First-principles data

At the r2SCAN+rVV10 level, La2CaP2 in #127 shows an E above hull of 19 meV per atom, a cohesion energy of 4.99 eV atom⁻¹, a density of states at the Fermi level of 0.33 per eV per atom, a Sommerfeld constant without mass enhancement of 3.85 mJ/(mol K²) and a density ρ of 4.87 g/cc.

According to r2SCAN, AuCa2Ge2 in #12 has an E above hull of 11 meV per atom, a cohesion energy of 3.84 eV atom⁻¹, a density of states at the Fermi level of 0.29 per eV per atom, a Sommerfeld constant without mass enhancement of 3.45 mJ/(mol K²), a density ρ of 6.20 g/cc and an E_form (SOC) of -0.776 eV atom⁻¹.

At the r2SCAN level, ZrHfSi in #189 shows an E above hull of 25 meV per atom, a cohesion energy of 6.36 eV atom⁻¹, a density of states at the Fermi level of 0.41 per eV per atom, a Sommerfeld constant without mass enhancement of 2.91 mJ/(mol K²), a density ρ of 8.53 g/cc and an E_form (SOC) of -0.786 eV atom⁻¹.

According to r2SCAN, Zn3Au5Y4 in #6 has an E above hull of 15 meV per atom, a cohesion energy of 3.94 eV atom⁻¹, a density of states at the Fermi level of 0.57 per eV per atom, a Sommerfeld constant without mass enhancement of 16.2 mJ/(mol K²), a density ρ of 10.32 g/cc and an E_form (SOC) of -0.809 eV atom⁻¹.